WPb₂O₅ in P4mm, #99 / vdW-DF-cx / magnetic moment: 0.00 μB/atom
Mo₂AcLaN₆ in R3, #146 / r2SCAN+D4 / magnetic moment: 0.00 μB/atom